Computed values

r²SCAN predicts that tetragonal AgAlCd2Se4 [I-42m] has a unit cell volume (Z = 2) of 427.0 Å³ and a volume per atom of 26.69 Å³.
optB88-vdW predicts that BaSiF6 [Fm-3m] has a unit-cell volume (Z = 4) of 649.1 Å³.
PBE gives tetragonal SiTa2 [I4/mcm] a volume of the unit cell (Z = 4) of 194.6 Å³.
LAK gives trigonal As2Mn2Sr [P-3m1] a volume of the unit cell (5 atoms) of 121.8 Å³.
HSE06 predicts that Ga3NSb2 [F222] has a unit cell volume (24 atoms) of 525.8 Å³ and a volume per atom of 21.91 Å³.
PBE predicts that TiGeO4 [Cmmm] has a unit cell volume of 123.3 Å³, a number of formula units Z of 2 and a volume per atom of 10.28 Å³.
MACE-MPA-0 (machine-learned potential) gives In5NP2Sb2 [Cm] a unit cell volume of 553.2 Å³ and a number of atoms in the cell of 20.
PBEsol predicts that orthorhombic HgS3Se2Zn4 [Imm2] has a unit cell volume of 431.7 Å³, a number of atoms in the cell of 20 and a volume per atom of 21.58 Å³.
PET-MAD-S 1.6 (machine-learned potential) predicts that Sr2PAt [R-3m] has a cell volume (hexagonal axes) of 441.3 Å³, a number of formula units Z of 3 and a volume per atom of 36.77 Å³.
r²SCAN predicts that triclinic LuS4Sc5Se4 [P-1] has a cell volume V (14 atoms) of 305.1 Å³.
PET-MAD-S 1.6 (machine-learned potential) predicts that LuAl3 [P63/mmc] has a unit-cell volume of 147.4 Å³, a number of formula units Z of 2 and a volume per atom of 18.42 Å³.
PBE0 predicts that tetragonal CaF4Rb2 [I4/mmm] has a unit cell volume of 280.0 Å³ and a number of formula units Z of 2.
r²SCAN gives cubic O6RaRbWY [F-43m] a cell volume of 596.8 Å³ and a number of atoms in the cell of 40.
LDA predicts that rhombohedral CTaTi [R3m] has a cell volume (hexagonal axes) of 117.1 Å³ and a number of atoms in the cell of 9.
r²SCAN+rVV10 predicts that tetragonal AgPdY2 [P4/mmm] has a cell volume V of 89.16 Å³ and a number of formula units Z of 1.
PBEsol predicts that rhombohedral Si5Sn3 [R3m] has a volume of the unit cell (hexagonal axes) of 597.4 Å³ and a number of atoms in the cell of 24.
r²SCAN predicts that orthorhombic CNTi2W2 [Imm2] has a unit cell volume of 147.3 Å³ and a number of atoms in the cell of 12.
r²SCAN gives cubic CrGaHfRu [F-43m] a unit cell volume of 245.6 Å³ and a number of formula units Z of 4.
TM gives tetragonal AlMgNiPd [I4/mmm] a unit cell volume of 221.1 Å³ and a number of formula units Z of 4.
MACE-MPA-0 (machine-learned potential) predicts that tetragonal BiClMg4Se2 [I4/mmm] has a cell volume V of 368.9 Å³, a number of formula units Z of 2 and a volume per atom of 23.06 Å³.
PET-MAD-S 1.6 (machine-learned potential) predicts that Ba2AuCu2 [R-3m] has a volume of the conventional unit cell (hexagonal axes, Z = 3) of 500.8 Å³ and a volume per atom of 33.39 Å³.
optPBE-vdW gives tetragonal Al5Pd2Pt [I4/mmm] a cell volume (Z = 2) of 240.9 Å³.
r²SCAN gives rhombohedral Ag8Se6Sr [R-3] a unit cell volume (hexagonal axes, Z = 3) of 1008 Å³.
CHGNet 0.3.0 (machine-learned potential) predicts that MgSiO3 [Pnma] has a cell volume of 167.6 Å³ and a number of atoms in the cell of 20.
r²SCANh predicts that tetragonal F5K2Sc [P4/mmm] has a unit cell volume of 148.5 Å³ and a number of atoms in the cell of 8.
PBEsol predicts that tetragonal BiO6ScTi2 [P4/mmm] has a volume of the conventional unit cell (Z = 1) of 115.6 Å³.
r²SCAN gives monoclinic F5InMg [C2/c] a cell volume (Z = 4) of 364.6 Å³.
r²SCAN gives cubic perovskite CsCdF3 [Pm-3m] a unit-cell volume of 88.90 Å³ and a number of atoms in the cell of 5.
r²SCAN predicts that cubic In8KNi [Fm-3m] has a unit cell volume (40 atoms) of 1146 Å³.
PET-OMat-S (machine-learned potential) predicts that quartz-type GeO2 has a unit cell volume (9 atoms) of 129.5 Å³.
OFR2 predicts that tetragonal Sn2Ti5Zr [I4/mmm] has a unit cell volume of 293.0 Å³ and a number of atoms in the cell of 16.
RPBE predicts that monoclinic BiCsGeS4 [P2_1/c] has a unit cell volume of 985.9 Å³ and a number of formula units Z of 4.